DFT results

* orthorhombic Na2LiGaBr4 (sodium lithium gallium bromide) [Imma]: r²SCAN+rVV10 number of 4s electrons per gallium atom in filled states 1.9, band center ε_4s − E_VBM of occupied Ga states -2.94 eV, number of 4p electrons per gallium atom in filled states 1.0, number of 4p electrons per bromine atom in filled states 5.6, band center ε_4p − E_VBM of occupied Br states -2.60 eV
* orthorhombic Rb4P2Se6·4H2O [Pnnm]: r2SCAN number of 2p electrons per oxygen atom in filled states 5.0, band center ε_2p − E_VBM of occupied O states -5.66 eV, number of 4p electrons per selenium atom in filled states 4.6, band center ε_4p − E_VBM of occupied Se states -1.76 eV
* rhombohedral TaK2Te3O12 [R-3m]: r2SCAN number of 5p electrons per tellurium atom in filled states 1.2, normalized first moment of the occupied Te 5p projected density of states about EF -8.29 eV, number of 2p electrons per oxygen atom in filled states 4.9, normalized first moment of the occupied O 2p projected density of states about EF -5.04 eV
* tetragonal Tl2CuNiF6 (thallium copper nickel fluoride) [P4/mmm]: r²SCAN+U number of 6s electrons per thallium atom in filled states 1.9, band center ε_6s − E_VBM of occupied Tl states -2.02 eV, number of 6p electrons per thallium atom in filled states 0.5, band center ε_6p − E_VBM of occupied Tl states -3.80 eV, number of 3d electrons per copper atom in filled states 9.1, band center ε_3d − E_VBM of occupied Cu states -4.39 eV
* tetragonal intermetallic Hf2AuIn [P4/mmm]: r2SCAN number of 5p electrons per indium atom in filled states 2.4, normalized first moment of the occupied In 5p projected density of states about EF -3.19 eV
* orthorhombic thallium calcium chloride [Cmcm]: r²SCAN+rVV10 number of 6s electrons per thallium atom in filled states 1.9, band center ε_6s − E_VBM of occupied Tl states -2.74 eV, number of 6p electrons per thallium atom in filled states 0.8, number of 3p electrons per chlorine atom in filled states 5.7, band center ε_3p − E_VBM of occupied Cl states -1.69 eV
* trigonal SrSc2S3 (strontium scandium sulfide) [P-3m1]: r2SCAN number of 3d electrons per scandium atom in filled states 1.9, number of 3p electrons per sulfur atom in filled states 5.0, normalized first moment of the occupied S 3p projected density of states about EF -5.08 eV
* orthorhombic BaYCuO3 (barium yttrium copper oxide) [Cmcm]: r2SCAN number of 5p electrons per barium atom in filled states 5.8, band center ε_5p − E_VBM of occupied Ba states -11.73 eV, number of 4d electrons per yttrium atom in filled states 1.3, band center ε_4d − E_VBM of occupied Y states -3.00 eV, number of 3d electrons per copper atom in filled states 9.5, band center ε_3d − E_VBM of occupied Cu states -1.45 eV
* monoclinic FeK2Cl2F2 [C2/m]: r²SCAN+U number of 3p electrons per potassium atom in filled states 6.0, band center ε_3p − E_VBM of occupied K states -12.41 eV, number of 3d electrons per iron atom in filled states 6.2, band center ε_3d − E_VBM of occupied Fe states -3.12 eV, number of 3p electrons per chlorine atom in filled states 5.7, band center ε_3p − E_VBM of occupied Cl states -2.63 eV
* orthorhombic intermetallic Y6ZnIn5 [Cmmm]: r2SCAN number of 5p electrons per indium atom in filled states 2.3, normalized first moment of the occupied In 5p projected density of states about EF -2.19 eV
* orthorhombic intermetallic CaLaRhPd [Amm2]: r2SCAN number of 5d electrons per lanthanum atom in filled states 2.2, normalized first moment of the occupied La 5d projected density of states about EF -2.01 eV, number of 4f electrons per lanthanum atom in filled states 0.2, normalized first moment of the occupied La 4f projected density of states about EF -1.57 eV, number of 4d electrons per rhodium atom in filled states 8.6, normalized first moment of the occupied Rh 4d projected density of states about EF -1.81 eV
* orthorhombic intermetallic LaMnRu [Imma]: r2SCAN number of 4d electrons per ruthenium atom in filled states 7.4, normalized first moment of the occupied Ru 4d projected density of states about EF -1.97 eV
* trigonal Ga2K2As2O7 [P-3m1]: r2SCAN number of 3p electrons per potassium atom in filled states 6.0, band center ε_3p − E_VBM of occupied K states -11.79 eV, number of 4s electrons per gallium atom in filled states 0.5, band center ε_4s − E_VBM of occupied Ga states -5.98 eV, number of 4p electrons per gallium atom in filled states 0.8, band center ε_4p − E_VBM of occupied Ga states -3.43 eV
* tetragonal CuFr5O2Te [P4/mmm]: r²SCAN+rVV10 number of 5p electrons per tellurium atom in filled states 5.3, band center ε_5p − E_VBM of occupied Te states -1.71 eV
* tetragonal TaNb2Si2 (tantalum niobium silicide) [P4/mbm]: r2SCAN number of 5d electrons per tantalum atom in filled states 4.0, normalized first moment of the occupied Ta 5d projected density of states about EF -2.68 eV, number of 4d electrons per niobium atom in filled states 4.5, normalized first moment of the occupied Nb 4d projected density of states about EF -3.07 eV, number of 3p electrons per silicon atom in filled states 2.8, normalized first moment of the occupied Si 3p projected density of states about EF -4.39 eV
* orthorhombic Sc2GaTe (scandium gallium telluride) [Cmcm]: r2SCAN number of 5s electrons per tellurium atom in filled states 1.7, normalized first moment of the occupied Te 5s projected density of states about EF -12.38 eV, number of 5p electrons per tellurium atom in filled states 4.7, normalized first moment of the occupied Te 5p projected density of states about EF -4.02 eV
* monoclinic intermetallic La3AlSn3 [C2/m]: r2SCAN number of 5s electrons per tin atom in filled states 1.3, normalized first moment of the occupied Sn 5s projected density of states about EF -7.40 eV, number of 5p electrons per tin atom in filled states 2.7, normalized first moment of the occupied Sn 5p projected density of states about EF -2.24 eV
* hexagonal CaLaCu4Si2 (calcium lanthanum copper silicide) [P-6m2]: r2SCAN number of 3p electrons per silicon atom in filled states 3.6, normalized first moment of the occupied Si 3p projected density of states about EF -3.26 eV
* monoclinic Ni2TaTe2Se [P21/m]: r²SCAN+rVV10 number of 5p electrons per tellurium atom in filled states 4.2, normalized first moment of the occupied Te 5p projected density of states about EF -3.47 eV, number of 4p electrons per selenium atom in filled states 4.4, normalized first moment of the occupied Se 4p projected density of states about EF -3.97 eV
* rhombohedral Rb3CePu3S8 (rubidium cerium plutonium sulfide) [R-3m]: r²SCAN+rVV10 number of 4p electrons per rubidium atom in filled states 6.0, normalized first moment of the occupied Rb 4p projected density of states about EF -11.46 eV, number of 5d electrons per cerium atom in filled states 1.9, number of 4f electrons per cerium atom in filled states 1.0, normalized first moment of the occupied Ce 4f projected density of states about EF -0.83 eV, number of 6d electrons per plutonium atom in filled states 2.1
* orthorhombic intermetallic Ca2Ru2Al [Immm]: r2SCAN number of 4d electrons per ruthenium atom in filled states 7.7, normalized first moment of the occupied Ru 4d projected density of states about EF -2.08 eV, number of 3p electrons per aluminum atom in filled states 2.4, normalized first moment of the occupied Al 3p projected density of states about EF -2.47 eV
* Fr5Rb3H8 [R-3m]: r²SCAN+rVV10 number of 4p electrons per rubidium atom in filled states 6.0, band center ε_4p − E_VBM of occupied Rb states -10.93 eV, number of 1s electrons per hydrogen atom in filled states 1.6, band center ε_1s − E_VBM of occupied H states -0.75 eV
* monoclinic C13H11F6N4P [P21/m]: r²SCAN+rVV10 number of 2p electrons per nitrogen atom in filled states 3.3, band center ε_2p − E_VBM of occupied N states -4.61 eV, number of 2p electrons per fluorine atom in filled states 5.6, band center ε_2p − E_VBM of occupied F states -4.56 eV
* FrAmO2(NO3)3 [R-3c]: r2SCAN number of 6d electrons per americium atom in filled states 1.5, band center ε_6d − E_VBM of occupied Am states -3.79 eV, number of 5f electrons per americium atom in filled states 6.0, band center ε_5f − E_VBM of occupied Am states -1.11 eV, number of 2p electrons per nitrogen atom in filled states 1.8, band center ε_2p − E_VBM of occupied N states -7.26 eV